r2SCAN+rVV10 predicts that SrSn2GeBr8 (P2/m) has an energy separation ΔE to the next valence band of 0.75 eV.